DFT-LDA run on Ir-In compound Ir3In in Pm-3m finished: computed band-gap energy = 0.00 eV
r²SCAN+SOC run on BaLaAgTe2S in Cmcm finished: ratio of a-axis electrical conductivity to relaxation time at 600 K without doping = 6.2e-05 ×10¹⁸ per Ω m s, ratio of a-axis electrical conductivity to relaxation time at 900 K without doping = 0.0056 ×10¹⁸ per Ω m s, intrinsic electrical conductivity in the b direction divided by the relaxation time at 600 K = 4e-05 ×10¹⁸ per Ω m s, intrinsic electrical conductivity in the b direction divided by the relaxation time at 900 K = 0.0036 ×10¹⁸ per Ω m s, undoped electrical conductivity over relaxation time along the c axis at 600 K = 1.6e-05 ×10¹⁸ per Ω m s, undoped electrical conductivity over relaxation time along the c axis at 900 K = 0.0016 ×10¹⁸ per Ω m s
r²SCAN run on Fe-Pt-Pd compound Fe2Pt2Pd5 in C2/m, (100) surface plane, 8.2 Å thick (remark: doubtful: it includes the strain energy of another functional's geometry) finished: surface energy = 1.92 J m-2
r²SCAN run on Pt2IBr3 in P1, -2% biaxial strain in the (001) plane (remark: without LO-TO splitting) finished: highest phonon wavenumber at q = 0 (without LO–TO splitting) = 239 cm^-1
r²SCAN+rVV10 run on Y2ScZrSb4 (yttrium scandium zirconium antimonide) in P2/m finished: mean interband ε″ (800–2500 nm) = 9.4
HSE run on Ta15NbW16O87Te in R3m finished: bandgap calculated with spin–orbit coupling (SOC) = 2.00 eV
r²SCAN+U run on Mg4FeO5 (magnesium iron oxide) in P-1 finished: C44 = 62.9 GPa, C55 = 108 GPa, C66 = 81.4 GPa, C14 = 39.5 GPa, C15 = 4.6 GPa, C16 = 0.6 GPa
r²SCAN run on AuCrGeSe3 in Cmcm finished: electron effective mass = 1.70 m₀
r²SCAN run on Co-Ni-Pt compound Co4Ni7Pt in P-1 finished: volume scaling exponent of the magnetic moment = 0.60, bulk modulus (K) = 221 GPa
r²SCAN run on Y-Mg-Co compound Y2MgCo2 in Cmmm finished: formation energy = -0.12 eV/atom
r²SCAN with HSE06 band edges run on HoCuS2 (holmium copper sulfide) in Pnma, S-site vacancy, Wyckoff position 4c at (0.3, 0.25, 0.26), growth conditions giving the defect its lowest formation energy (remark: further charges may be stable) finished: defect formation energy of the +2 charge state for EF at the valence band edge = 0.77 eV, defect formation energy of the +1 charge state for EF at the valence band edge = 2.17 eV, defect formation energy of the 0 charge state for EF at the valence band edge = 3.29 eV, defect formation energy of the -1 charge state for EF at the valence band edge = 6.04 eV, defect formation energy of the -2 charge state for EF at the valence band edge = 9.02 eV
Boltzmann equation in r²SCAN run on zircon terbium vanadate finished: Wigner coherence term as a fraction of the total lattice thermal conductivity at 300 K (r2SCAN, Boltzmann transport) = 4.00 %, max-to-min anisotropy ratio of the phonon thermal conductivity at 300 K from r²SCAN BTE calculations = 1.27, smallest principal value of the lattice thermal conductivity tensor at 300 K from the Boltzmann transport equation with r²SCAN = 7.88 W m-1 K-1, mean relative phonon linewidth at 300 K (BTE, r2SCAN) = 2.00 %, lattice thermal conductivity (κxx + κyy + κzz)/3 at 300 K in r2SCAN = 8.59 W m-1 K-1